First-principles data

GaCu3 (space group Fm-3m, no. 225) was studied in r²SCAN+SOC, where its volume equals 12 Å³ per atom.